Calculated properties

Dy3Ru2Ge3 [Cmcm, No. 63] by r2SCAN → interband ε2 (3 eV) 13, interband ε2 (5 eV) 8.6
AgMg2GaTe4 [I-42m, No. 121], Si_Ga by r2SCAN+rVV10 with HSE06 band edges → emission width at 300 K (hole capture at charge 0) 0.30 eV
KInAl2Te4(321) [I422, No. 97] by r2SCAN → surface energy 0.24 J/m²
amorphous silicon calcium boron oxynitride (Si0.51Ca0.39B0.1O1.174N0.258) by r2SCAN+rVV10 (remark: a learned potential made the glass) → mean bond length 2.016 Å, formation energy -2.757 eV/atom
zinc-blende ZnTe, Te_Zn, growth conditions most conducive to defect formation by r2SCAN+rVV10 with HSE06 band edges → formation energy with Fermi level at valence band top (charge +2) 1.08 eV, formation energy with Fermi level at valence band top (charge +1) 1.19 eV, formation energy with Fermi level at valence band top (charge 0) 1.85 eV, formation energy with Fermi level at valence band top (charge -1) 3.07 eV, formation energy with Fermi level at valence band top (charge -2) 4.55 eV
K2CoS2 [Ibam, No. 72] by r2SCAN+rVV10 → mean electron mass 17.00 electron masses
Hf2Pd2Zn3 [C2/m, No. 12] by r2SCAN → colour CIELAB (L*) 78, colour CIELAB (a*) 3, colour CIELAB (b*) 5, colour CIELAB (C*) 6
hexagonal VB2 by r2SCAN → rms displacement along one axis at 298 K (V) 0.048 Å, rms displacement along one axis at 298 K (B) 0.056 Å
Hf2(CN2)N2 [P-3m1, No. 164], Hf_i by HSE06 → transition level above valence band (+4/+2) 1.44 eV, transition level below conduction band (+4/+2) 2.10 eV, transition level above valence band (+2/0) 1.99 eV, transition level below conduction band (+2/0) 1.55 eV, transition level above valence band (0/-1) 2.92 eV, transition level below conduction band (0/-1) 0.63 eV
MgTe(210) [F-43m, No. 216], top layer half a plane of Mg, then Te, from the bulk band edges by r2SCAN+rVV10 → surface ionization energy 6.36 eV
A15 V3Si by r2SCAN (remark: without LO-TO splitting) → top optical phonon 350 cm⁻¹
Tl2PbPuF8 [Pmmm] by r2SCAN → hole mass (along b) 3.2 m_e, hole mass (along a) 8.1 m_e, hole mass (along c) 33 m_e